DFT results

## YAu2InAl in P4/nmm
LDA results
remark: doubtful
DOS near EF (about ±0.2 eV): 0.460 states/eV per atom

## BaCuZn2 in R3m
r²SCAN results
DOS near EF (about ±0.2 eV): 0.548 states/eV per atom
Fermi-surface average of vF: 5.556 10⁵ m/s
orientationally averaged unscreened plasma frequency: 5.118 eV
Drude plasma frequency for light polarized in the basal plane: 5.956 eV
bare c-axis plasma frequency ωp,c: 2.763 eV
direction-averaged resistivity scaling figure of merit (ρ0λ): 14.49 10⁻¹⁶ Ω m²

## Ni2AsSe2 in P63/mmc, no. 194, isolated sheet, 4 ML
r²SCAN results
DOS near EF (about ±0.2 eV): 0.468 states/eV per atom

## Ni4Co5Ir in P3m1, no. 156, under 5 GPa pressure
GGA-PBEsol results
DOS near EF (about ±0.2 eV): 1.150 states/eV per atom
spin polarisation of the electronic states near the Fermi level: -48.25 %
max. atomic spin moment ms: 1.667 μ_B

## CaBaN4 in C2, no. 5, -3% biaxial (001) strain at constant perpendicular cell length
r²SCAN results
DOS near EF (about ±0.2 eV): 0.443 states/eV per atom
strain energy Es: 13.03 meV/atom
average in-plane stress (tensile positive): -4.771 GPa

## Ir5Re in Cmmm, no. 65, under biaxial strain of +3% in the (001) plane
r²SCAN results
DOS near EF (about ±0.2 eV): 0.773 states/eV per atom
strain energy Es: 49.68 meV/atom
average in-plane stress (tensile positive): 17.64 GPa

## L12 PtNi3 in Pm-3m
WC results
DOS near EF (about ±0.2 eV): 1.573 states/eV per atom
Fermi-surface average of vF: 2.625 10⁵ m/s
spin polarisation of the electronic states near the Fermi level: -66.12 %
max. atomic spin moment ms: 0.711 μ_B

## NiPdGe in P4/nmm, no. 129, uniaxially strained by -0.5% along [001]
rMS-RPBEl results
DOS near EF (about ±0.2 eV): 0.163 states/eV per atom
strain energy Es: 0.154 meV/atom
uniaxial stress (tension positive): -1.015 GPa

## Sc3S in Cmcm, no. 63, [010] axis strained by +3%, remaining dimensions unchanged
r²SCAN results
DOS near EF (about ±0.2 eV): 0.857 states/eV per atom
strain energy Es: 5.641 meV/atom
uniaxial stress (tension positive): 3.311 GPa

## ZrAl2Ga in I4/mmm, on the lattice of ZrAl2Si
GGA-PBEsol results
DOS near EF (about ±0.2 eV): 0.292 states/eV per atom
Fermi-surface average of vF: 6.929 10⁵ m/s

## MoW4 in I4/m, no. 87, (100)-oriented surface, 10.6 Å thick layer
MS-B86bl results
DOS near EF (about ±0.2 eV): 0.705 states/eV per atom

## NiScC2 in Amm2, no. 38
HSE results
DOS near EF (about ±0.2 eV): 0.169 states/eV per atom
Fermi-surface average of vF: 5.332 10⁵ m/s

## Ag3Co4 in R-3m, no. 166, uniaxially strained by +1.5% along [11-20]
r²SCAN results
DOS near EF (about ±0.2 eV): 0.612 states/eV per atom
spin polarisation of the electronic states near the Fermi level: -58.39 %
max. atomic spin moment ms: 1.998 μ_B
strain energy Es: 1.418 meV/atom
uniaxial stress (tension positive): 2.204 GPa

## Sr2AuAl in R3m
LDA results
DOS near EF (about ±0.2 eV): 0.852 states/eV per atom
Fermi-surface average of vF: 3.405 10⁵ m/s

## Au5Pt in C2/m, no. 12
LDA (VWN) results
DOS near EF (about ±0.2 eV): 0.340 states/eV per atom

## AgCsF5 in C2/m, no. 12, in the unit cell of FrAgF5
r²SCAN results
DOS near EF (about ±0.2 eV): 0.075 states/eV per atom

## InAu3Sc2 in P-3m1, no. 164, (10-10)-oriented surface, 8.2 Å thick layer
mBEEF results
DOS near EF (about ±0.2 eV): 0.531 states/eV per atom

## pentacopper silicide in P-62m, no. 189
LDA results
DOS near EF (about ±0.2 eV): 0.315 states/eV per atom

## Zr2Hf2N3 in C2/m, no. 12
r2SCAN+D3(BJ)-ATM results
DOS near EF (about ±0.2 eV): 0.358 states/eV per atom

## PtIrBa2S6 in Fm-3m, no. 225
LAK results
remark: doubtful
DOS near EF (about ±0.2 eV): 1.357 states/eV per atom

## Ru2CaSiGe in I4mm, no. 107
optPBE-vdW results
DOS near EF (about ±0.2 eV): 0.393 states/eV per atom

## Co4YBaP4 in P4/mmm, no. 123, under 3 GPa pressure
GGA-PBEsol results
DOS near EF (about ±0.2 eV): 0.709 states/eV per atom
Hill shear modulus: 81.33 GPa
modulus of elasticity (Hill average): 203.6 GPa
elastic constant C11: 267.6 GPa
elastic constant C12: 78.27 GPa
elastic constant C13: 94.22 GPa

## AuPdSn4 in I-4m2
WC results
DOS near EF (about ±0.2 eV): 0.437 states/eV per atom

## CaCoRuGe2 in I-4m2, +0.8% uniaxial strain along [001]
GGA-PBEsol results
DOS near EF (about ±0.2 eV): 0.608 states/eV per atom
strain energy Es: 0.349 meV/atom
uniaxial stress (tension positive): 0.927 GPa

## Au2TiHf in P4mm, no. 99, under biaxial strain of -2.25% in the (001) plane
r2SCAN+D3(BJ)-ATM results
DOS near EF (about ±0.2 eV): 0.477 states/eV per atom
Fermi-surface average of vF: 4.756 10⁵ m/s
strain energy Es: 11.15 meV/atom
average in-plane stress (tensile positive): -4.281 GPa

## IrSr6Ba8 in R-3, no. 148, (0001)-oriented surface, 14.1 Å thick layer
r²SCAN results
DOS near EF (about ±0.2 eV): 1.209 states/eV per atom

## Pb5Ba in P6/mmm, no. 191
r²SCAN results
DOS near EF (about ±0.2 eV): 0.462 states/eV per atom

## BaSrZn4 in P6/mmm, on the lattice of BaSrAu4
SCAN results
DOS near EF (about ±0.2 eV): 0.855 states/eV per atom

## Ti2WCo3Ge3 in Amm2, (010) surface, 15.7 Å film
r²SCAN results
DOS near EF (about ±0.2 eV): 0.506 states/eV per atom
spin polarisation of the electronic states near the Fermi level: 4.27 %
max. atomic spin moment ms: 1.692 μ_B

## hexagonal WC in P-6m2, +1.2% uniaxial strain along [1-100]
r²SCAN results
DOS near EF (about ±0.2 eV): 0.134 states/eV per atom
strain energy Es: 2.923 meV/atom
uniaxial stress (tension positive): 7.482 GPa

## CuNiO2 in C2/c
AM05+SOC results
DOS near EF (about ±0.2 eV): 0.399 states/eV per atom
max. atomic spin moment ms: 0.667 μ_B
maximum absolute m_orb over all atomic sites: 0.053 μ_B

## NbRu2Al in Fm-3m
GGA-PBEsol results
DOS near EF (about ±0.2 eV): 0.082 states/eV per atom